First-principles data

[r²SCAN+D3(BJ)] RbSc2Cl7 (Cmmm), +3% biaxial strain in the (001) plane (remark: without LO-TO splitting): maximum zone-center phonon frequency (no LO-TO splitting) = 288 cm^-1
[SevenNet-l3i5 (machine-learned potential)] Na2CuAs (Cmcm), -1% uniaxial strain along [001] (remark: without LO-TO splitting): maximum zone-center phonon frequency (no LO-TO splitting) = 264 cm^-1
[r2SCAN] SrTiSiO5 (C2/c): energy above hull (E_hull) = 4 meV per atom, crystal binding energy relative to isolated atoms = 6.47 eV/atom, mass density = 4.15 g/cm³
[r2SCAN] LaY15O24 (C2) (remark: signs depend on the cell's orientation): electro-optic coefficient r32 = 0.18 pm/V, electro-optic coefficient r61 = -0.17 pm/V, electro-optic coefficient r22 = 0.16 pm/V, electro-optic coefficient r43 = 0.09 pm/V, electro-optic coefficient r12 = -0.07 pm/V, electro-optic coefficient r63 = -0.05 pm/V
[r²SCAN+rVV10 with HSE06 band edges] NiAl (110)/HfO2 (−111) (baddeleyite type) interface: Schottky barrier to the conduction band = 1.95 eV
[HSE06] La4N2SeS2 (C2/m): theoretical energy gap = 1.67 eV
[HSE06 + spin-orbit coupling] sodium calcium pyrophosphate (P-1), p-type carriers (remark: The holes are so heavy that they may hop rather than move in bands, which the calculation assumes): thermopower S with 1e+18 carriers/cm³ at room temperature = 822 μV/K, thermopower S with 1e+19 carriers/cm³ at room temperature = 624 μV/K, thermopower S with 1e+20 carriers/cm³ at room temperature = 426 μV/K, thermopower S with 1e+21 carriers/cm³ at room temperature = 225 μV/K
[r²SCAN+rVV10 with HSE06 band edges] Ba2InSbSe5 (Cmc21), In monovacancy, in the growth that favours it most (remark: further charges may be stable; By its imaginary polar vibration the perfect crystal would distort at 0 K, and these numbers are for the undistorted form): energy of defect formation with the Fermi level at the gap centre = 0.55 eV